Simulation summary

## indium boride (In2B) (space group P2_1/m, monoclinic)
r2SCAN results
volume of the conventional unit cell: 1567 Å³
number of atoms in the cell: 72

## Na2BaTeCl2 (space group P-3m1, trigonal)
vdW-DF-cx results
volume of the unit cell (6 atoms): 190.4 Å³

## intermetallic AgZr2 (space group I4/mmm, tetragonal)
r2SCAN results
volume of the conventional unit cell (Z = 2): 127.8 Å³
volume per atom: 21.30 Å³

## BSiAsN4 (space group R3)
N12 results
cell volume (hexagonal axes): 264.9 Å³
number of atoms in the cell: 21

## monoclinic GaAlO3
MACE-MPA-0 (machine-learned potential) results
unit cell volume: 203.1 Å³
number of atoms in the cell: 20
volume per atom: 10.15 Å³

## CaBe2Ge2-type YIr2Si2
PBEsol results
cell volume (Z = 2): 163.8 Å³

## MgCuN (space group P42/mmc)
PBEsol results
unit cell volume (Z = 2): 73.25 Å³
volume per atom: 12.21 Å³

## CaLaAg4 (space group Imm2)
PET-OMat-S (machine-learned potential) results
unit cell volume: 292.3 Å³
number of atoms in the cell: 12

## ruthenium iridium nickel silicide (RuIrNi2Si8) (space group P4/mmm, tetragonal)
r2SCAN results
volume of the unit cell (12 atoms): 168.0 Å³
volume per atom: 14.00 Å³

## intermetallic Mo4RuCo (space group R-3m, rhombohedral)
PET-OMat-S (machine-learned potential) results
conventional cell volume (hexagonal axes): 295.7 Å³
number of formula units Z: 3
volume per atom: 16.43 Å³

## Li3Ag14HBr18 (space group P31m, trigonal)
r2SCAN+D4 results
unit cell volume (36 atoms): 976.0 Å³

## lithium iron vanadium oxide (Li2FeV3O8) (space group Cmc2_1, orthorhombic)
PBE+U results
unit cell volume (56 atoms): 581.8 Å³

## barium iron fluoride (BaFeF4) (space group Cmc2_1, orthorhombic)
PBE+U results
volume of the conventional unit cell: 383.8 Å³
number of atoms in the cell: 24
volume per atom: 15.99 Å³

## barium thorium ruthenium sulfide (BaTh3RuS3) (space group P4/mmm, tetragonal)
r2SCAN+rVV10 results
conventional cell volume (Z = 1): 204.2 Å³

## yttrium titanium fluoride (YTiF6) (space group Immm, orthorhombic)
r2SCAN+U results
unit cell volume (16 atoms): 285.8 Å³
volume per atom: 17.86 Å³

## radium titanium oxide (RaTiO3) (space group Pm-3m, cubic)
r2SCAN+D3(BJ)-ATM results
cell volume: 66.02 Å³
number of formula units Z: 1
volume per atom: 13.20 Å³

## mercury magnesium sulfide (Hg3MgS4) (space group P-43m, cubic)
PBEsol results
unit cell volume: 196.9 Å³
number of formula units Z: 1

## sodium orthotitanate (space group Cmcm, orthorhombic)
r2SCAN+rVV10 results
volume of the conventional unit cell (Z = 4): 495.7 Å³
volume per atom: 13.77 Å³

## intermetallic RhAl4 (space group R-3m, rhombohedral)
LDA results
cell volume (hexagonal axes, 15 atoms): 224.6 Å³

## yttrium rhodium germanide (YRh6Ge4) (space group P-6m2, hexagonal)
r2SCAN results
volume of the conventional unit cell (Z = 1): 169.0 Å³
volume per atom: 15.36 Å³

## δ-Al3Ni2 (space group P-3m1, trigonal)
EAM (force field) results
volume of the unit cell (5 atoms): 78.66 Å³

## Sb4Bi3Cl3 (space group C2/m, monoclinic)
PBE results
unit cell volume: 670.2 Å³
number of atoms in the cell: 20
volume per atom: 33.51 Å³

## intermetallic Sr3Zn2Ga4 (space group C2/m, monoclinic)
r2SCAN results
volume of the unit cell (Z = 2): 459.7 Å³
volume per atom: 25.54 Å³

## intermetallic Mn3Ir (space group P6_3/mmc, hexagonal)
CHGNet 0.3.0 (machine-learned potential) results
conventional cell volume: 94.56 Å³
number of formula units Z: 2

## intermetallic Fe2Ga3Al5 (space group P4/nmm, tetragonal)
r2SCAN results
unit-cell volume: 293.4 Å³
number of formula units Z: 2

## beryllium zinc sulfide (Be2Zn5S7) (space group R3m, rhombohedral)
PET-OMAD-S (machine-learned potential) results
cell volume V (hexagonal axes, Z = 3): 747.4 Å³

## La2PdCdSb2O2 (space group P-4m2)
PBEsol results
unit cell volume: 170.3 Å³
number of atoms in the cell: 8

## zirconium molybdenum tungsten oxide (Zr2MoWO10) (space group Cm, monoclinic)
PBEsol results
cell volume V: 380.3 Å³
number of formula units Z: 2
volume per atom: 13.58 Å³

## antiperovskite Sc3AlC (space group Pm-3m)
revPBE results
unit-cell volume: 93.42 Å³
number of formula units Z: 1

## indium gallium antimonide (InGa5Sb6) (space group P3m1, trigonal)
r2SCAN+SOC results
cell volume V (Z = 1): 358.8 Å³

## Ni6Cu2SnPb11 (space group Pm)
PBEsol results
cell volume V: 420.7 Å³
number of atoms in the cell: 20

## Lu3TaO7 (space group C2221)
PBEsol results
conventional cell volume: 555.3 Å³
number of formula units Z: 4